Simulation summary

r2SCAN predicts that AsSe2 (C2) has a cell volume V of 694.1 Å³ and a number of formula units Z of 8. r2SCAN gives TiV2Si6 (C222) a volume of the conventional unit cell of 233.3 Å³ and a number of formula units Z of 2. r2SCAN predicts that Cs2 O6 S2 (No. 186) has a unit cell volume (Z = 2) of 407.8 Å³. r2SCAN predicts that Be4 Cu3 Ni1 (No. 229) has a cell volume (16 atoms) of 149.4 Å³ and a volume per atom of 9.340 Å³.